Simulation summary

r2SCAN+rVV10 gives La4AuAsS2 (P2/m) a wavelength at the reflectance minimum of 570 nm and a reflectivity at the dip wavelength of 18 %.